First-principles data

rock salt PbTe (Fm3̄m, cubic), temperature: 300 by PBEsol => phonon thermal conductivity κph in the best heat-conducting direction at room temperature (Boltzmann transport, PBEsol functional) 2.43 W/mK, directionally averaged isotopically pure lattice thermal conductivity κ_lat at room temperature from the Boltzmann transport equation with the PBEsol functional 2.44 W/mK, four-phonon scattering fraction for heat-carrying phonons at room temperature (BTE, PBEsol) 21 %, phonon mean free path at 50% cumulative lattice thermal conductivity at room temperature (BTE, PBEsol) 8.0 nm, a-axis lattice thermal conductivity at room temperature (BTE, PBEsol) 2.43 W/mK, BTE-calculated LTC parallel to the b axis at room temperature using the PBEsol functional 2.43 W/mK [measured: thermal conductivity 2.3 W/(m K) (NaCl type, 298 K, approximate)]